We ran r2SCAN+rVV10 on CrRh7Se36Cl24 (space group P1, No. 1) (remark: the magnetic order is undecided) and found that its largest atomic moment is 2.60 μB, its magnetisation is 0.02 T and its lead of parallel spins over the best other order is 0.0 meV per magnetic atom. When TcSb2 (space group Pnnm, No. 58) is calculated with GGA-PBEsol, the largest atomic moment is 0.52 μB, the magnetisation is 0.12 T, the size of the spin polarisation at Fermi level is 15 % and the lead of parallel spins over the best other order is 14 meV per magnetic atom. When Hg24Zn7MoSe32 (space group C2, No. 5) is calculated with r2SCAN+rVV10, the largest atomic moment is 1.75 μB, the magnetisation is 0.00 T, the size of the spin polarisation at Fermi level is 0.00 % and the lead of parallel spins over the best other order is -6 meV per magnetic atom. When Np3Si (space group I4/mmm, No. 139) is calculated with r²SCAN, the largest atomic moment is 3.37 μB, the magnetisation is 0.00 T, the size of the spin polarisation at Fermi level is 0.00 % and the lead of parallel spins over the best other order is -40 meV per magnetic atom.